DFT-PBEsol run on Li₃H₃I₂ClBr₃ (space group Cm, no. 8) finished: volume of the unit cell (24 atoms) = 587.6 Å³, volume per atom = 24.48 Å³
DFT (r2SCAN) run on calcium nitride (space group P3̄m1, no. 164) finished: volume of the unit cell (5 atoms) = 85.63 Å³, volume per atom = 17.13 Å³
PET-OMat-S (machine-learned potential) run on CaSn (space group Cmcm, no. 63) finished: volume of the unit cell (8 atoms) = 246.4 Å³, volume per atom = 30.80 Å³
SevenNet-0 (machine-learned potential) run on Ni₃AuInBi (space group P3m1, no. 156) finished: volume of the unit cell (6 atoms) = 96.40 Å³